DFT results

r²SCAN run on Au3Ge in Pmm2 finished: theoretical band gap with spin-orbit coupling = 0.00 eV
HSE06 run on GaBi (gallium bismuthide) in Fmmm finished: theoretical band gap with spin-orbit coupling = 0.00 eV
r²SCAN run on La2Co4Ge3Sb in P4mm finished: theoretical band gap with spin-orbit coupling = 0.00 eV
HSE06 run on Sc2SiTe in R-3m finished: theoretical band gap with spin-orbit coupling = 0.00 eV
HSE06 run on SnxS1−xO2 (x = 0.619) in P4_2/mnm, random solid solution (remark: The cell didn't keep the structure that is given, since its atoms moved up to 1.0 Å from their sites, so its values are those of a distorted form; Its mixing energy is beyond any such alloy's, so the calculation probably failed) finished: theoretical band gap with spin-orbit coupling = 1.63 eV
r2SCAN+U+rVV10 run on CuPt2F12 in P-1 finished: theoretical band gap with spin-orbit coupling = 0.10 eV
HSE06 run on SrIn2SnBi2 in Pmc2_1 finished: theoretical band gap with spin-orbit coupling = 0.00 eV
r²SCAN run on PaPdCu4 in F-43m finished: theoretical band gap with spin-orbit coupling = 0.00 eV
HSE06 run on Be32NiTe32 in R3m finished: theoretical band gap with spin-orbit coupling = 1.89 eV
HSE06 run on AgxCu1−xGaO2 (x = 0.1) in R-3m, random solid solution finished: theoretical band gap with spin-orbit coupling = 2.36 eV, least direct gap at the points calculated = 3.72 eV, theoretical gap bowing = 0.52 eV
HSE06 run on SrPd4SnAs2 in P4/mmm finished: theoretical band gap with spin-orbit coupling = 0.00 eV
r²SCAN run on MnTa2Se4 in C2/m finished: theoretical band gap with spin-orbit coupling = 0.00 eV